DFT results

We ran DFT-r2SCAN on Al3Ru2Ti (space group #6) and found that its conventional cell volume (6 atoms) is 88.03 Å³.
When MgMnO4 (space group Cmcm) is calculated with DFT-r2SCAN, the conventional cell volume is 285.6 Å³ and the number of formula units Z is 4.
We ran DFT-r2SCAN on V2Pd3S8 (space group #55) and found that its conventional cell volume is 502.3 Å³ and its number of formula units Z is 2.
We ran DFT-r2SCAN on La3PCl3 (space group #221) and found that its conventional cell volume (7 atoms) is 202.9 Å³.
We ran DFT-r2SCAN on LaBa2SF5 (space group #129) and found that its conventional cell volume is 349.7 Å³ and its number of formula units Z is 2.
We ran DFT-r2SCAN on TiCuLa2O6 (space group #11) and found that its conventional cell volume (20 atoms) is 248.6 Å³ and its volume per atom is 12.43 Å³.
When AlMn3C (space group #221) is calculated with DFT-PBEsol, the conventional cell volume is 53.06 Å³ and the number of atoms in the cell is 5.
We ran DFT-r2SCAN on MoTaN2 (space group #164) and found that its conventional cell volume is 41.61 Å³, its number of atoms in the cell is 4 and its volume per atom is 10.40 Å³.
When YAsO4 (space group #14) is calculated with DFT-r2SCAN, the conventional cell volume is 296.6 Å³, the number of formula units Z is 4 and the volume per atom is 12.36 Å³.
We ran DFT-r2SCAN on hcp Ca (space group #194) and found that its conventional cell volume is 87.01 Å³ and its number of atoms in the cell is 2.
When VNb3S8 (space group #25) is calculated with PBE+D3(BJ), the conventional cell volume (12 atoms) is 219.1 Å³ and the volume per atom is 18.26 Å³.
When Al2SiO5 (space group #58) is calculated with DFT-PBEsol, the conventional cell volume (Z = 4) is 344.8 Å³.
When ULi2O4 (space group #55) is calculated with DFT-r2SCAN, the conventional cell volume is 163.2 Å³ and the number of atoms in the cell is 14.
When HfIrCuIn (space group F-43m) is calculated with WC, the conventional cell volume is 264.2 Å³ and the number of atoms in the cell is 16.
We ran rVV10 on C6N6Te3 (space group P21/m) and found that its conventional cell volume is 495.2 Å³, its number of formula units Z is 2 and its volume per atom is 16.51 Å³.
When ordered ZnGe0.5Si0.5P2 (space group #82) is calculated with DFT-HSE06, the conventional cell volume is 313.4 Å³ and the number of atoms in the cell is 16.